Computed values

At the r2SCAN level, CrAgGe2 [Pbcm, orthorhombic] shows a unit-cell volume (Z = 4) of 283.7 Å³.